compound & space group & theory & mean imaginary part of the interband dielectric function from 800 to 2500 nm \\
\hline
Sc$_3$RuRh$_2$Si$_3$ & Amm2 & r2SCAN & 20 \\
Ta6NbRu5 & Immm & r2SCAN & 42 \\
Zr$_{10}$Si$_3$Sb$_3$ & P$\bar{6}$2m & r2SCAN & 33 \\